First-principles data

Within DFT (r2SCAN), Ca<sub>3</sub>Rh<sub>8</sub>In (R3m) is found to have an EFG V<sub>zz</sub> (In) of -0.45 ×10²¹ V/m², an In quadrupolar asymmetry parameter η<sub>Q</sub> of 0.00, a magnitude of e²qQ/h at the In site of 8.34 MHz and an In NQR frequency ν<sub>NQR</sub> (highest line) of 1.39 MHz.